First-principles data

We ran PET-OMat-S (machine-learned potential) on MgErCu₂ (Fm3̄m) (remark: not the ground state) and found that its unit cell volume (16 atoms) is 285.5 Å³.
We ran MACE-MPA-0 (machine-learned potential) on PtNi₇ (P6̄m2) and found that its unit cell volume (8 atoms) is 92.85 Å³.
We ran r2SCAN+rVV10 on elpasolite Cs2LiYCl6 (Fm-3m) and found that its unit cell volume (Z = 4) is 1120 Å³ and its volume per atom is 28.01 Å³.
When AlInTe₂ (I222) is calculated with PET-OMat-S (machine-learned potential), the unit cell volume (16 atoms) is 500.0 Å³.
When TaZnRhAl (F4̄3m) is calculated with r2SCAN, the unit cell volume (Z = 4) is 239.2 Å³.
We ran PET-OMat-S (machine-learned potential) on CaYTeSe (R3m) and found that its unit cell volume (hexagonal axes) is 332.7 Å³, its number of formula units Z is 3 and its volume per atom is 27.73 Å³.
We ran GFN1-xTB (tight binding) on cooperite (PtS) (remark: doubtful: it relaxed to a cell whose proportions differ from the given one's by over 8%) and found that its unit cell volume is 74.49 Å³, its number of formula units Z is 2 and its volume per atom is 18.62 Å³.
We ran SevenNet-0 (machine-learned potential) on Sc₂GaPO₇ (Cm) and found that its unit cell volume is 276.6 Å³ and its number of formula units Z is 2.